Calculated properties

r²SCAN + spin-orbit coupling predicts that free holes in SnZn2SiN4 in I-4 has a highest power factor over relaxation time (300 K) of 40 ×10¹⁰ W/(m K² s), a highest power factor over relaxation time (600 K) of 76 ×10¹⁰ W/(m K² s) and a highest power factor over relaxation time (900 K) of 88 ×10¹⁰ W/(m K² s).
r²SCAN + spin-orbit coupling gives free holes in FeGeS in P2_1/c (remark: The undoped crystal's own electrons and holes change the coefficient by 10 μV/K or more up to 10¹⁹ per cm³ at 600 K and up to 10²⁰ at 900 K, and the second set's often at heavier doping and lower temperature too. Those values, of which some even have their sign reversed, hang on the gap, and on giving electrons and holes the same relaxation time. r2SCAN usually makes a gap too narrow) a highest power factor over relaxation time (300 K) of 24 ×10¹⁰ W/(m K² s), a highest power factor over relaxation time (600 K) of 33 ×10¹⁰ W/(m K² s) and a highest power factor over relaxation time (900 K) of 33 ×10¹⁰ W/(m K² s).
r²SCAN + spin-orbit coupling gives electron transport in Nb2Ca4O9 in P2_1/c a highest power factor over relaxation time (300 K) of 11 ×10¹⁰ W/(m K² s) and a highest power factor over relaxation time (900 K) of 20 ×10¹⁰ W/(m K² s).
r²SCAN + spin-orbit coupling predicts that free holes in strontium orthoborate in R-3c has a highest power factor over relaxation time (300 K) of 16 ×10¹⁰ W/(m K² s), a highest power factor over relaxation time (600 K) of 24 ×10¹⁰ W/(m K² s) and a highest power factor over relaxation time (900 K) of 25 ×10¹⁰ W/(m K² s).
r²SCAN + spin-orbit coupling predicts that electrons in La3NbO7 in Pnma has a highest power factor over relaxation time (300 K) of 12 ×10¹⁰ W/(m K² s), a highest power factor over relaxation time (600 K) of 22 ×10¹⁰ W/(m K² s) and a highest power factor over relaxation time (900 K) of 33 ×10¹⁰ W/(m K² s).
r²SCAN + spin-orbit coupling gives free holes in InMg2SbN4 in Pmn2_1 a highest power factor over relaxation time (300 K) of 14 ×10¹⁰ W/(m K² s), a highest power factor over relaxation time (600 K) of 33 ×10¹⁰ W/(m K² s) and a highest power factor over relaxation time (900 K) of 44 ×10¹⁰ W/(m K² s).
r²SCAN + spin-orbit coupling gives electrons in CdZnSeS in P3m1 a highest power factor over relaxation time (300 K) of 1.5 ×10¹⁰ W/(m K² s), a highest power factor over relaxation time (600 K) of 4.1 ×10¹⁰ W/(m K² s) and a highest power factor over relaxation time (900 K) of 7.5 ×10¹⁰ W/(m K² s).
r²SCAN + spin-orbit coupling predicts that electron transport in Rb2N3I in P4/mbm has a highest power factor over relaxation time (with a coefficient of at least 100 microvolt per K, 300 K) of 5.2 ×10¹⁰ W/(m K² s).